Computed values

Within GFN1-xTB (tight binding), orthorhombic Ga2PAs (Pmn2_1) is found to have a unit cell volume of 185.6 Å³ and a number of formula units Z of 2. Within PET-MAD-S 1.6 (machine-learned potential), rhombohedral Al5As2Sb3 (R3m) is found to have a cell volume V (hexagonal axes) of 804.8 Å³ and a number of atoms in the cell of 30. orthorhombic Ru2ReY2 (Immm) was studied in DFT (PBEsol), where its unit cell volume equals 196.5 Å³ and its number of atoms in the cell equals 10. InPtPd2 (P4/mmm) was studied in PET-OMAD-S (machine-learned potential), where its volume of the conventional unit cell (Z = 1) equals 62.83 Å³. Within DFT (PBEsol), rhombohedral cadmium metatitanate (CdTiO3) (R3c) is found to have a cell volume (hexagonal axes) of 336.2 Å³ and a number of formula units Z of 6. monoclinic Al2Ga2N3P (Cm) was studied in r2SCAN+rVV10, where its unit-cell volume equals 206.5 Å³ and its number of atoms in the cell equals 16. Within r2SCAN meta-GGA, CeMgSc4Nb6O24 (P-1) is found to have a conventional cell volume (Z = 2) of 852.5 Å³. Within r2SCAN+rVV10, rhombohedral CdK4P2 (R-3m) is found to have a unit cell volume (hexagonal axes, Z = 3) of 742.4 Å³. Within DFT (PBE), monoclinic MoWGe2Si2 (Cm) is found to have a unit cell volume of 348.4 Å³, a number of formula units Z of 4 and a volume per atom of 14.52 Å³. tetragonal Pt3W (I4/mmm) was studied in DFT (PBEsol), where its unit cell volume equals 119.9 Å³ and its number of formula units Z equals 2. Within CHGNet 0.3.0+D3(BJ) (machine-learned potential), monoclinic MoWO4 (Cm) is found to have a cell volume (12 atoms) of 150.2 Å³. Within r2SCAN meta-GGA, orthorhombic AuGd2 (Pnma) is found to have a unit cell volume of 324.7 Å³ and a number of formula units Z of 4. cubic Co4Mn3NaO12 (Im-3) was studied in PBE+U, where its cell volume equals 388.0 Å³ and its number of formula units Z equals 2. Within PET-OMat-S (machine-learned potential), CrB-type calcium monosilicide is found to have a conventional cell volume of 190.3 Å³, a number of atoms in the cell of 8 and a volume per atom of 23.79 Å³. NiSnSb (Pmn21) was studied in r2SCAN meta-GGA, where its volume of the unit cell (Z = 2) equals 124.7 Å³. triclinic MgCdGe2BiAs3 (P1) was studied in DFT-LDA, where its unit cell volume (8 atoms) equals 208.2 Å³. orthorhombic CuIrCa (Imma) was studied in r2SCAN meta-GGA, where its cell volume (Z = 4) equals 204.8 Å³ and its volume per atom equals 17.07 Å³. Within r2SCAN meta-GGA, rhombohedral Bi2Pd2TiSr (R3m) is found to have a cell volume (hexagonal axes, Z = 3) of 448.6 Å³. WMoS4 (P-3m1) was studied in rev-vdW-DF2, where its volume of the unit cell (12 atoms) equals 215.1 Å³. LaAgSi (Cmcm) was studied in HSE06 hybrid DFT, where its unit cell volume equals 283.4 Å³, its number of formula units Z equals 4 and its volume per atom equals 23.61 Å³. Within HSE06 hybrid DFT, hexagonal ZnKSb (P6_3/mmc) is found to have a unit-cell volume (6 atoms) of 190.3 Å³. monoclinic VMgAsO6 (Cm) was studied in DFT (PBEsol), where its volume of the conventional unit cell (Z = 2) equals 223.9 Å³. tetragonal Rb2TeF4Br2 (I4/mmm) was studied in HSE12, where its unit cell volume (Z = 2) equals 510.8 Å³. Within DFT (PBEsol), cubic NbTl3Se4 (I-43m) is found to have a cell volume (Z = 2) of 472.2 Å³ and a volume per atom of 29.51 Å³.